Li3Mo2Ir6Ga (space group Immm)
functional: rev-vdW-DF2
net magnetic moment: 0.00 μB per formula unit

EuCuGe3 (space group I4mm)
functional: DFT (PBEsol)
remark: another spin order may be lower
total spin moment per formula unit: 6.88 μB

ThRuSb (space group P-62m)
functional: r2SCAN meta-GGA
net moment per formula unit: 0.00 μB

Rb6NpO6 (space group R-3)
functional: r2SCAN+U
magnetic moment: 1.00 μB per formula unit

NaCaAl4 (space group F-43m)
functional: DFT (PBEsol)
net magnetic moment: 0.00 μB/formula unit

Gd3CoAl3Si2 (space group P-62m)
functional: r2SCAN meta-GGA
total magnetic moment per formula unit: 0.00 μB

Dy4Mg2ZrGeO12 (space group P-1)
functional: r2SCAN+rVV10
remark: 4f moments left out
magnetic moment: 0.00 μB per formula unit

spinel Y2ZnSe4
functional: r2SCAN+rVV10
magnetic moment: 0.00 μB per formula unit

(SF3)(BF4) (space group I-4)
functional: HSE06+D3
net moment: 0.00 μB/formula unit

CsCl-type CaCd
functional: r2SCAN meta-GGA
net moment: 0.00 μB/formula unit

Mn2SiSe4 (space group Cmmm)
functional: HISS
magnetic moment: 0.00 μB/formula unit

ScFeZn11 (space group C2/m)
functional: r2SCAN meta-GGA
net magnetisation: 0.00 μB per formula unit

B33 ZrNi (space group Cmcm)
functional: r2SCAN meta-GGA
total magnetic moment per formula unit: 0.00 μB

TiRuTe (space group F-43m)
functional: r2SCAN+rVV10
net magnetic moment: 0.00 μB per formula unit

Ti3PdAg2 (space group P4/mmm)
functional: DFT (PBEsol)
total magnetic moment: 0.34 μB/formula unit

MnCo3Ga2 (space group P2/m)
functional: mBEEF
remark: another spin order may be lower
net magnetic moment: 5.77 μB/formula unit

MoRu3Co2 (space group P-6m2)
functional: PBEsol+SOC
remark: another spin order may be lower
net moment per formula unit: 2.25 μB

Ti5ON4 (space group I4/m)
functional: DFT (PBE)
magnetic moment per formula unit: 0.00 μB

HgAsO3 (space group P-31m)
functional: r2SCAN meta-GGA
net magnetic moment: 0.00 μB/formula unit

MnCoP (space group Pnma)
functional: DFT (PBEsol)
total spin moment: 2.88 μB/formula unit

Ni2SnPbO6 (space group R3)
functional: r2SCAN meta-GGA
remark: other calculations of this phase find no net moment
total magnetic moment: 4.0 μB/formula unit

PrMg5 (space group P6/mmm)
functional: r2SCAN meta-GGA
remark: 4f moments left out
net moment: 0.00 μB/formula unit

Nb14CrB30 (space group P6/mmm)
functional: r2SCAN meta-GGA
total magnetic moment per formula unit: 3.17 μB

Fe2CoPt2Ni (space group P4mm)
functional: MS1
remark: another spin order may be lower
total magnetic moment: 9.42 μB per formula unit